Simulation summary

Task: estimate the r²SCAN + SOC result for conduction electrons in C14 Al₂Hf (space group P6₃/mmc) (remark: The undoped crystal's own electrons and holes change the coefficient by 10 μV/K or more up to 10²¹ per cm³ at 300 K, up to 10²¹ at 600 K and up to 10²¹ at 900 K, and the second set's often at heavier doping and lower temperature too. Those values hang on the overlap, and on giving electrons and holes the same relaxation time. HSE06 gives these bands no gap).
Answer: peak relaxation-time-normalized power factor at 300 K 9.0 ×10¹⁰ W/(m K² s), peak relaxation-time-normalized power factor at 600 K 13 ×10¹⁰ W/(m K² s) and peak relaxation-time-normalized power factor at 900 K 13 ×10¹⁰ W/(m K² s)

Task: estimate the r²SCAN + SOC result for conduction electrons in AlGeO₃ (space group P-31m).
Answer: peak relaxation-time-normalized power factor at 300 K 2.7 ×10¹⁰ W/(m K² s), peak relaxation-time-normalized power factor at 600 K 7.3 ×10¹⁰ W/(m K² s) and peak relaxation-time-normalized power factor at 900 K 13 ×10¹⁰ W/(m K² s)

Q: What does r²SCAN + SOC give for hole-type charge carriers in NaCl-type DySb (remark: The undoped crystal's own electrons and holes change the coefficient by 10 μV/K or more up to 10²¹ per cm³ at 300 K, up to 10²¹ at 600 K and up to 10²¹ at 900 K, and the second set's often at heavier doping and lower temperature too. Those values, of which some even have their sign reversed, hang on the overlap, and on giving electrons and holes the same relaxation time. r2SCAN can close a real gap. In the DFT code and without spin-orbit coupling, HSE06 gives these bands no gap)?
A: The peak relaxation-time-normalized power factor at 300 K is 0.067 ×10¹⁰ W/(m K² s), the peak relaxation-time-normalized power factor at 600 K is 0.36 ×10¹⁰ W/(m K² s) and the peak relaxation-time-normalized power factor at 900 K is 1.0 ×10¹⁰ W/(m K² s).

Task: estimate the HSE06 + SOC result for conduction electrons in MgAg₂CaF₆ (space group P2₁/c).
Answer: peak relaxation-time-normalized power factor at 900 K 15 ×10¹⁰ W/(m K² s)

Q: What does r²SCAN + SOC give for electrons in Ba3ZnPtO6 (space group R-3c) (remark: The electrons are so heavy that they may hop rather than move in bands, which the calculation assumes)?
A: The peak relaxation-time-normalized power factor at 300 K is 9.7 ×10¹⁰ W/(m K² s), the peak relaxation-time-normalized power factor at 600 K is 12 ×10¹⁰ W/(m K² s) and the peak relaxation-time-normalized power factor at 900 K is 10 ×10¹⁰ W/(m K² s).

Q: What does HSE06 + SOC give for electrons in PbSnS3 (space group Pnma)?
A: The peak relaxation-time-normalized power factor at 300 K is 19 ×10¹⁰ W/(m K² s), the peak relaxation-time-normalized power factor at 600 K is 42 ×10¹⁰ W/(m K² s) and the peak relaxation-time-normalized power factor at 900 K is 57 ×10¹⁰ W/(m K² s).

Q: What does HSE06 + SOC give for conduction electrons in chalcopyrite MgGeSb₂?
A: The maximum S²σ/τ at 300 K for abs(S) ≥ 100 μV/K is 19 ×10¹⁰ W/(m K² s).

Q: What does r²SCAN + SOC give for holes in BaSrMgWO6 (space group F-43m)?
A: The peak relaxation-time-normalized power factor at 300 K is 34 ×10¹⁰ W/(m K² s), the peak relaxation-time-normalized power factor at 600 K is 62 ×10¹⁰ W/(m K² s) and the peak relaxation-time-normalized power factor at 900 K is 74 ×10¹⁰ W/(m K² s).